Q: What does r2SCAN+U give for Co3Al2Si3O12 garnet?
A: The cobalt phonon band centre is 149 1/cm, the aluminum phonon band centre is 431 1/cm, the silicon phonon band centre is 589 1/cm and the oxygen phonon band centre is 518 1/cm.